Simulation summary

formula & method & energy above the parent binary compounds [meV/atom] \\
\hline
10 µm thick 2H-GaN layer with a doping concentration of 2 × 10¹⁵ cm⁻³ & DFT-PBEsol & 0.0 \\